Calculated properties

DFT (r2SCAN) predicts that Sr$_{6}$NiI$_{10}$ [P$\bar{1}$, #2] has a magnetization M of 0.0 μB/atom. r²SCAN+rVV10 gives strontium dihydroxide (Sr(OH)$_{2}$) [Cm, #8] a magnetization M of 0.0 μB/atom. DFT (r2SCAN) gives ZnBeS$_{2}$ [P3m1, #156] a magnetization M of 0.0 μB/atom. DFT (r2SCAN) predicts that HfAuAl [Pnma] has a magnetization M of 0.0 μB/atom. DFT (r2SCAN) predicts that FeSeS [P2$_{1}$/c, #14] has a magnetization M of 0.0 μB/atom. r²SCAN+rVV10 gives NaMgSb [Pnma] a magnetization M of 0.0 μB/atom. DFT (r2SCAN) gives SrGeB$_{2}$O$_{6}$ [P1, #1] a magnetization M of 0.0 μB/atom. DFT (r2SCAN) gives La$_{4}$Cu$_{4}$O$_{4}$Se$_{3}$S [P4mm, #99] a magnetization M of 0.0 μB/atom. DFT (PBE) gives RhGeS [P21/c] a magnetization M of 0.0 μB/atom. DFT (r2SCAN) gives magnesium iodate (Mg(IO$_{3}$)$_{2}$) [P2$_{1}$, #4] a magnetization M of 0.0 μB/atom. DFT (r2SCAN) predicts that La2Zn6Ge3 [P-62m] has a magnetization M of 0.0 μB/atom. DFT (PBEsol) predicts that MgBeSi [P63/mmc] has a magnetization M of 0.0 μB/atom. DFT (PBE) predicts that monoclinic zirconium oxide [P2$_{1}$/c, #14] has a magnetization M of 0.0 μB/atom. DFT (r2SCAN) predicts that ordered In$_{0.5}$Al$_{0.5}$P [Pmc2$_{1}$, #26] has a magnetization M of 0.0 μB/atom. r²SCAN+rVV10 predicts that PbSbF$_{5}$ [Imm2, #44] has a magnetization M of 0.0 μB/atom. r²SCAN+rVV10 gives spinel CdIn2Se4 [Fd-3m] a magnetization M of 0.0 μB/atom. DFT (r2SCAN) gives NbTc [Fd$\bar{3}$m, #227] a magnetization M of 0.0 μB/atom. DFT (PBE) predicts that CaAcRh4 [F-43m] has a magnetization M of 0.0 μB/atom. r²SCAN+rVV10 predicts that RbKSe [Pnma] has a magnetization M of 0.0 μB/atom. r²SCAN+rVV10 predicts that Ca3Cr2O4Br2 [I4/mmm] has a magnetization M of 0.0 μB/atom. DFT (r2SCAN) gives Pb$_{3}$P$_{4}$O$_{13}$ [P$\bar{1}$, #2] a magnetization M of 0.0 μB/atom. PBE+U predicts that Li$_{2}$CoCrO$_{4}$ [R$\bar{3}$m, #166] has a magnetization M of 0.0 μB/atom. r²SCANh gives BaPbSe2 [R-3m] a magnetization M of 0.0 μB/atom. DFT (r2SCAN) predicts that Na$_{2}$GeTeO$_{6}$ [P2$_{1}$/c, #14] has a magnetization M of 0.0 μB/atom. DFT (r2SCAN) predicts that ScPd2Sb [Fm-3m] has a magnetization M of 0.0 μB/atom. DFT (r2SCAN) gives V2WRu2Si [P-3m1] a magnetization M of 0.0 μB/atom. r²SCAN+rVV10 gives PbMgF6 [R-3] a magnetization M of 0.0 μB/atom. DFT (PBEsol) gives Tl$_{5}$Te$_{2}$Br [I4/mcm, #140] a magnetization M of 0.0 μB/atom. DFT (r2SCAN) predicts that Ta$_{2}$Be$_{3}$B [Pmm2, #25] has a magnetization M of 0.0 μB/atom. DFT (r2SCAN) gives ZnHfF$_{6}$ [Fm$\bar{3}$m, #225] a magnetization M of 0.0 μB/atom. DFT (r2SCAN) gives LiBaSnGe [Cmcm] a magnetization M of 0.0 μB/atom. DFT (r2SCAN) gives LaCu4Al2 [I4/mmm] a magnetization M of 0.0 μB/atom.